{"compound": "Ag2CuNiF6", "space_group": "P2_1/c, no. 14", "method": "r²SCAN+U", "valence-band separation E_v1 − E_v2 within the VBM spin channel [eV]": 0.08}
{"compound": "MgCoH3", "space_group": "Pm-3m, no. 221", "method": "r2SCAN", "valence-band separation E_v1 − E_v2 within the VBM spin channel [eV]": 0.00}
{"compound": "Mn6O7F5", "space_group": "C2, no. 5", "method": "r²SCAN+U", "valence-band separation E_v1 − E_v2 within the VBM spin channel [eV]": 0.06}
{"compound": "Cu3Mn2O8", "space_group": "P-1, no. 2", "method": "r²SCAN+U", "valence-band separation E_v1 − E_v2 within the VBM spin channel [eV]": 0.01}
{"compound": "BaRu(BO3)2", "space_group": "R-3, no. 148", "method": "r2SCAN", "valence-band separation E_v1 − E_v2 within the VBM spin channel [eV]": 0.62}
{"compound": "CsGdHgS3", "space_group": "Cmcm, no. 63", "method": "r²SCAN+rVV10", "valence-band separation E_v1 − E_v2 within the VBM spin channel [eV]": 0.01}
{"compound": "K6EuBr8", "space_group": "Fm-3m, no. 225", "method": "r²SCAN+rVV10", "valence-band separation E_v1 − E_v2 within the VBM spin channel [eV]": 0.00}
{"compound": "CoTaWO6", "space_group": "P42nm", "method": "r²SCAN+U", "valence-band separation E_v1 − E_v2 within the VBM spin channel [eV]": 0.00}
{"compound": "Ca2CoVO6", "space_group": "P2_1/m, no. 11", "method": "r²SCAN+U", "valence-band separation E_v1 − E_v2 within the VBM spin channel [eV]": 0.00}
{"compound": "LaAg2O4", "space_group": "I4_1/a, no. 88", "method": "r2SCAN", "valence-band separation E_v1 − E_v2 within the VBM spin channel [eV]": 0.98}
{"compound": "NaCe3GeS7", "space_group": "P6_3, no. 173", "method": "r2SCAN", "valence-band separation E_v1 − E_v2 within the VBM spin channel [eV]": 0.00, "ΔE to VB top of opposite spin [eV]": 1.18}
{"compound": "magnesium manganite", "space_group": "Imma, no. 74", "method": "r²SCAN+U", "valence-band separation E_v1 − E_v2 within the VBM spin channel [eV]": 0.39}